Computed values

Al2ZnY8 in C2/m, No. 12 was studied in r2SCAN meta-GGA, where its E above hull equals 51 meV/atom, its cohesive energy Ec equals 3.99 eV atom⁻¹, its density of states at the Fermi level equals 0.80 per eV per atom, its unrenormalized Sommerfeld coefficient γ0 equals 20.6 mJ/(mol K²) and its ρ equals 4.48 g/cc.
GaHf4Ge7 in I-4m2, No. 119 was studied in r2SCAN meta-GGA, where its E above hull equals 0.0 meV/atom, its cohesive energy Ec equals 5.12 eV atom⁻¹, its density of states at the Fermi level equals 0.23 per eV per atom, its unrenormalized Sommerfeld coefficient γ0 equals 6.6 mJ/(mol K²), its ρ equals 10.12 g/cc and its ΔHf (incl. SOC) equals -0.499 eV atom⁻¹.
Nb3AsSe3 in P63/m was studied in r2SCAN meta-GGA, where its E above hull equals 3 meV/atom, its cohesive energy Ec equals 5.21 eV atom⁻¹, its density of states at the Fermi level equals 0.53 per eV per atom, its unrenormalized Sommerfeld coefficient γ0 equals 8.68 mJ/(mol K²) and its ρ equals 6.44 g/cc.
Sr3In9Ge2 in Immm was studied in r2SCAN meta-GGA, where its E above hull equals 72 meV/atom, its cohesive energy Ec equals 2.84 eV atom⁻¹, its density of states at the Fermi level equals 0.33 per eV per atom, its unrenormalized Sommerfeld coefficient γ0 equals 11.1 mJ/(mol K²) and its ρ equals 6.24 g/cc.
Within r2SCAN+rVV10, PtBa4SBr2 in P2/m, No. 10 is found to have an E above hull of 31 meV/atom, a cohesive energy Ec of 4.43 eV atom⁻¹, a density of states at the Fermi level of 0.38 per eV per atom, an unrenormalized Sommerfeld coefficient γ0 of 7.12 mJ/(mol K²), a ρ of 5.48 g/cc and a ΔHf (incl. SOC) of -1.784 eV atom⁻¹.
Al11Sr3 in Immm, No. 71 was studied in r2SCAN meta-GGA, where its E above hull equals 66 meV/atom, its cohesive energy Ec equals 3.40 eV atom⁻¹, its density of states at the Fermi level equals 0.38 per eV per atom, its unrenormalized Sommerfeld coefficient γ0 equals 12.6 mJ/(mol K²) and its ρ equals 3.05 g/cc.
Li2Ni(PO4)2 in Cm was studied in r2SCAN+U, where its E above hull equals 167 meV/atom, its density of states at the Fermi level equals 0.25 per eV per atom, its unrenormalized Sommerfeld coefficient γ0 equals 7.7 mJ/(mol K²) and its ρ equals 3.20 g/cc.
SnPt6Sc5 in Immm, No. 71 was studied in r2SCAN meta-GGA, where its E above hull equals 45 meV/atom, its cohesive energy Ec equals 5.99 eV atom⁻¹, its density of states at the Fermi level equals 0.47 per eV per atom, its unrenormalized Sommerfeld coefficient γ0 equals 13.4 mJ/(mol K²), its ρ equals 11.78 g/cc and its ΔHf (incl. SOC) equals -1.161 eV atom⁻¹.